DFT results

| Crystal | Symmetry | Method | Result |
|---|---|---|---|
| Co2AuGe4 | R-3m | r²SCAN | ρλ along the worst axis 32.1 ×10⁻¹⁶ Ω m² |
| MgInBi | Pnma | r2SCAN+rVV10 | ρλ along the worst axis 44.5 ×10⁻¹⁶ Ω m² |
| Sc₅PS₅ | #12 | r²SCAN | ρλ along the worst axis 28.1 ×10⁻¹⁶ Ω m² |
| ZnCuNiCa | #160 | r²SCAN | ρλ along the worst axis 23.5 ×10⁻¹⁶ Ω m² |
| Au₅Ag₆Pt | #12 | r²SCAN | ρλ along the worst axis 13.0 ×10⁻¹⁶ Ω m² |
| NiFe₂ | #12 | r²SCAN | ρλ along the worst axis 10.2 ×10⁻¹⁶ Ω m²; spin polarization P of the electric current 72 % |
| Zn₂Rh₅V | #139 | r²SCAN | ρλ along the worst axis 13.2 ×10⁻¹⁶ Ω m² |
| Sr3Pd2 | R-3 | r²SCAN | ρλ along the worst axis 49.2 ×10⁻¹⁶ Ω m² |
| Y4CoPt3 | Pmm2 | r²SCAN | ρλ along the worst axis 33.4 ×10⁻¹⁶ Ω m²; spin polarization P of the electric current 39 % |
| Sn₃AlBa₃ | #12 | r²SCAN | ρλ along the worst axis 222 ×10⁻¹⁶ Ω m² |
| Cu₅Pd₄Ti | #2 | r²SCAN | ρλ along the worst axis 24.8 ×10⁻¹⁶ Ω m² |
| Zn₂Au₂AgMg | #164 | r²SCAN | ρλ along the worst axis 11.9 ×10⁻¹⁶ Ω m² |
| BiNi₄Sr₂Sb₃ | #115 | r²SCAN | ρλ along the worst axis 41.8 ×10⁻¹⁶ Ω m² |
| K2MnSb2Se6 | C2/m | r2SCAN+rVV10 | ρλ along the worst axis 367 ×10⁻¹⁶ Ω m²; spin polarization P of the electric current -4 % |
| Ru₃NiAs₄ | #6 | r²SCAN | ρλ along the worst axis 48.6 ×10⁻¹⁶ Ω m² |
| MoTa₄ | #139 | r²SCAN | ρλ along the worst axis 7.56 ×10⁻¹⁶ Ω m² |